Simulation summary

Formula, Space group, Functional, Result
monoclinic KEu2I5, "P21/c, No. 14", r²SCAN+rVV10, I 5p-band center vs. VBM (occupied states) -3.81 eV
tetragonal Al2SnTe, "I-42d, No. 122", r²SCAN+rVV10, Te 5s-band center vs. VBM (occupied states) -12.04 eV; 5p orbital population per Te atom (occupied states) 4.3; Te 5p-band center vs. VBM (occupied states) -3.61 eV
hexagonal RbCmS2, "P63/mmc, No. 194", r²SCAN+rVV10, S 3p-band center vs. VBM (occupied states) -1.58 eV
monoclinic Cs2PbSe2S, "C2/m, No. 12", r²SCAN+rVV10, Se 4p-band center vs. VBM (occupied states) -0.72 eV; 3p orbital population per S atom (occupied states) 4.7; S 3p-band center vs. VBM (occupied states) -1.66 eV
orthorhombic Ag5BiS4, "Immm, No. 71", r²SCAN, S 3p-band center vs. VBM (occupied states) -3.40 eV
CsSmZnTe3, Cmcm, r²SCAN+rVV10, Te 5s-band center vs. VBM (occupied states) -10.52 eV; 5p orbital population per Te atom (occupied states) 4.8; Te 5p-band center vs. VBM (occupied states) -1.83 eV
monoclinic Rb2Ag2PaTe4, "C2/m, No. 12", r²SCAN+rVV10, Pa 5f-band center vs. VBM (occupied states) -0.66 eV; 5s orbital population per Te atom (occupied states) 1.7; Te 5s-band center vs. VBM (occupied states) -11.03 eV; 5p orbital population per Te atom (occupied states) 4.7; Te 5p-band center vs. VBM (occupied states) -2.52 eV
Rb2MgSnTe4, I-42m, r²SCAN+rVV10, Te 5s-band center vs. VBM (occupied states) -10.05 eV; 5p orbital population per Te atom (occupied states) 4.8; Te 5p-band center vs. VBM (occupied states) -1.35 eV
K6Tl2Sb3, C2/c, r²SCAN+rVV10, Sb 5s-band center vs. VBM (occupied states) -8.16 eV; 5p orbital population per Sb atom (occupied states) 4.3; Sb 5p-band center vs. VBM (occupied states) -1.10 eV
CuIn5S8, C2, r²SCAN, S 3p-band center vs. VBM (occupied states) -3.27 eV
monoclinic RbLiSnS2, "C2/m, No. 12", r²SCAN+rVV10, S 3p-band center vs. VBM (occupied states) -2.02 eV
monoclinic K3Ag3Nb2S8, "C2/c, No. 15", r²SCAN+rVV10, S 3p-band center vs. VBM (occupied states) -2.39 eV